Calculated properties

According to r2SCAN meta-GGA, IrNi₁₄Pt (Amm2) has an energy above the convex hull of 43 meV/atom, a cohesive energy of 4.85 eV/atom, a DOS at the Fermi level of 1.05 per eV per atom, a bare linear specific-heat coefficient γ_b of 39.5 mJ/(mol K²), a D_calc of 11.15 g/cm^3 and a formation energy with SOC of 0.016 eV/atom.
According to r²SCAN+U, Mn3O4 (Pbcm) has a lattice vibrational entropy at 50 K of 6.3 J/(mol K), a lattice vibrational entropy at 100 K of 28.7 J/(mol K), a lattice vibrational entropy at 200 K of 84.7 J/(mol K), a lattice vibrational entropy at 298 K of 134.4 J/(mol K), a lattice vibrational entropy at 600 K of 241.5 J/(mol K) and a lattice vibrational entropy at 1000 K of 326.9 J/(mol K). Experimentally, Mn3O4 (I41/amd) has a standard entropy of 156 J/(mol K) (298 K).
At the r2SCAN meta-GGA level, Fe₈Nb₃Zr (R3m) shows an energy above the convex hull of 19 meV/atom, a cohesive energy of 5.25 eV/atom, a DOS at the Fermi level of 0.85 per eV per atom, a bare linear specific-heat coefficient γ_b of 24.1 mJ/(mol K²) and a D_calc of 8.08 g/cm^3.
According to r2SCAN meta-GGA, PbSb2O6-type O₆Sb₂Sr has a lattice vibrational entropy at 50 K of 13.5 J/(mol K), a lattice vibrational entropy at 100 K of 45.9 J/(mol K), a lattice vibrational entropy at 200 K of 113.4 J/(mol K), a lattice vibrational entropy at 298 K of 172.8 J/(mol K), a lattice vibrational entropy at 600 K of 305.1 J/(mol K) and a lattice vibrational entropy at 1000 K of 414.0 J/(mol K).
At the r2SCAN meta-GGA level, TiAu8Al2 (C2/m) shows an energy above the convex hull of 89 meV/atom, a cohesive energy of 3.81 eV/atom, a DOS at the Fermi level of 0.32 per eV per atom, a bare linear specific-heat coefficient γ_b of 8.4 mJ/(mol K²), a D_calc of 14.41 g/cm^3 and a formation energy with SOC of -0.259 eV/atom.
At the r2SCAN meta-GGA level, AgIrMg₂ (P4/mmm) shows an energy above the convex hull of 13 meV/atom, a cohesive energy of 3.65 eV/atom, a DOS at the Fermi level of 0.29 per eV per atom, a bare linear specific-heat coefficient γ_b of 2.72 mJ/(mol K²), a D_calc of 9.07 g/cm^3 and a formation energy with SOC of -0.281 eV/atom.
At the PBEsol+DMFT level, Ge₂LaNi (Cmcm) shows a Sommerfeld coefficient γ of 4.868 mJ/(mol K²).
At the r²SCAN+rVV10 level, glassy Hf₀.₉₃Si₀.₀₇O₂ (remark: a learned potential made the glass) shows a phonon contribution to the entropy at room temperature of 2.42 k_B per atom and a zero-point energy of 69.9 meV/atom.